Computed values

r2SCAN predicts that the (110) surface of MgZr3 (Pm-3n) has a work function of 3.51 eV.
r2SCAN gives the (10-11) surface of YCo3 (R-3m) (ending in Y over Co) a work function of 2.63 eV.
r2SCAN gives the (011) surface of Ni2RhS4 (Imma) (ending in Rh over Ni) a work function of 4.28 eV.
r2SCAN gives the TiInCuS4 (110) surface (Imma, #74) (terminated by InTiS4 over Cu) a work function of 5.82 eV.
r2SCAN predicts that the AlW2V (011) surface (Ama2, #40) (terminated by V over W2Al) has a work function of 3.62 eV.
optB88-vdW gives the (001) surface of RbCuTe3 (C2/c) (11.5 Å film) (remark: doubtful) a work function of 4.80 eV.
r2SCAN gives the Pd5Ba (0001) surface (P6/mmm, #191) (terminated by 3 Pd over BaPd2) a work function of 5.03 eV.
r2SCAN gives the (11-20) surface of SrRhAs (P63/mmc) (8.3 Å film) a work function of 3.43 eV.
PBEsol gives the (041) surface of TaW2B (Cmcm) a work function of 4.63 eV.
r2SCAN gives the (100) surface of BaMg5Ag2 (Immm) (ending in BaMg5Ag2 over BaMg5Ag2) a work function of 3.31 eV.
r2SCAN+rVV10 gives the (10-13) surface of LaScCu4 (P6/mmm) a work function of 3.43 eV.
r2SCAN gives the (310) surface of MnFe8 (I4/mmm) a work function of 4.02 eV.